DFT results

[r2SCAN] Ba4SrH10 (space group R-3m): field gradient Vzz (Sr) = -1.31 ×10²¹ V/m², field gradient's asymmetry (Sr) = 0.00, quadrupole coupling size (Sr) = 9.65 MHz, highest NQR line (Sr) = 1.61 MHz
[r2SCAN] RhMn2 (space group Pnma): field gradient Vzz (Rh) = 3.08 ×10²¹ V/m², field gradient's asymmetry (Rh) = 0.05
[r2SCAN+rVV10] NiFr2Po2 (space group Immm): field gradient Vzz (Fr) = 20.7 ×10²¹ V/m², field gradient's asymmetry (Fr) = 0.51, field gradient Vzz (Ni) = -12.7 ×10²¹ V/m², field gradient's asymmetry (Ni) = 0.02, quadrupole coupling size (Ni) = 49.6 MHz, highest NQR line (Ni) = 24.8 MHz
[r2SCAN] WNi4Pd3 (space group I4/mmm): field gradient Vzz (W) = 1.69 ×10²¹ V/m², field gradient's asymmetry (W) = 0.00, field gradient Vzz (Ni) = -2.68 ×10²¹ V/m², field gradient's asymmetry (Ni) = 0.84, quadrupole coupling size (Ni) = 10.5 MHz, highest NQR line (Ni) = 5.84 MHz
[r2SCAN] SrP8N14 (space group Cmcm): field gradient Vzz (Sr) = -3.68 ×10²¹ V/m², field gradient's asymmetry (Sr) = 0.03, quadrupole coupling size (Sr) = 27.1 MHz, highest NQR line (Sr) = 4.52 MHz
[r2SCAN] Sc6ZrIn5 (space group Immm): field gradient Vzz (Zr) = -4.42 ×10²¹ V/m², field gradient's asymmetry (Zr) = 0.31, quadrupole coupling size (Zr) = 18.8 MHz, highest NQR line (Zr) = 5.55 MHz
[r2SCAN] GaCu3Sc2 (space group R-3m): field gradient Vzz (Sc) = -0.46 ×10²¹ V/m², field gradient's asymmetry (Sc) = 0.00, quadrupole coupling size (Sc) = 2.47 MHz, highest NQR line (Sc) = 0.528 MHz, field gradient Vzz (Cu) = -1.46 ×10²¹ V/m², field gradient's asymmetry (Cu) = 0.65
[r2SCAN] Zn3V4Hf2C3 (space group C2/c): field gradient Vzz (Hf) = 12.4 ×10²¹ V/m², field gradient's asymmetry (Hf) = 0.31, quadrupole coupling size (Hf) = 1008 MHz, highest NQR line (Hf) = 214 MHz
[r2SCAN] Ga2Zn6Ag (space group Immm): field gradient Vzz (Ag) = -3.09 ×10²¹ V/m², field gradient's asymmetry (Ag) = 0.42, field gradient Vzz (Ga) = 5.47 ×10²¹ V/m², field gradient's asymmetry (Ga) = 0.07, quadrupole coupling size (Ga) = 22.6 MHz, highest NQR line (Ga) = 11.3 MHz
[r2SCAN] NpPS4 (space group I4_1/acd): field gradient Vzz (P) = 0.34 ×10²¹ V/m², field gradient's asymmetry (P) = 0.47
[r2SCAN] IrLaGe (space group P2_13): field gradient Vzz (La) = 4.30 ×10²¹ V/m², field gradient's asymmetry (La) = 0.00, quadrupole coupling size (La) = 21.4 MHz, highest NQR line (La) = 4.59 MHz, field gradient Vzz (Ge) = 11.3 ×10²¹ V/m², field gradient's asymmetry (Ge) = 0.00
[r2SCAN] ZrSc5Y2 (space group Pbam): field gradient Vzz (Y) = 1.18 ×10²¹ V/m², field gradient's asymmetry (Y) = 0.14, field gradient Vzz (Zr) = -3.51 ×10²¹ V/m², field gradient's asymmetry (Zr) = 0.11, quadrupole coupling size (Zr) = 14.9 MHz, highest NQR line (Zr) = 4.47 MHz
[r2SCAN] Ag6Pd6Sr (space group Immm): field gradient Vzz (Sr) = 0.95 ×10²¹ V/m², field gradient's asymmetry (Sr) = 0.69, quadrupole coupling size (Sr) = 7.02 MHz, highest NQR line (Sr) = 1.12 MHz
[r2SCAN] AlNi2Si (space group P2_1): field gradient Vzz (Al) = -1.46 ×10²¹ V/m², field gradient's asymmetry (Al) = 0.07, quadrupole coupling size (Al) = 5.17 MHz, highest NQR line (Al) = 1.55 MHz, field gradient Vzz (Si) = -2.50 ×10²¹ V/m², field gradient's asymmetry (Si) = 0.13
[r2SCAN] ZrPd5Zn4 (space group P4/mmm): field gradient Vzz (Zr) = -5.35 ×10²¹ V/m², field gradient's asymmetry (Zr) = 0.00, quadrupole coupling size (Zr) = 22.8 MHz, highest NQR line (Zr) = 6.83 MHz
[r2SCAN+rVV10] CuC4ONH7Cl (space group C2/m): field gradient Vzz (N) = -7.32 ×10²¹ V/m², field gradient's asymmetry (N) = 0.03, quadrupole coupling size (N) = 3.62 MHz, highest NQR line (N) = 2.74 MHz, field gradient Vzz (Cu) = -3.86 ×10²¹ V/m², field gradient's asymmetry (Cu) = 0.29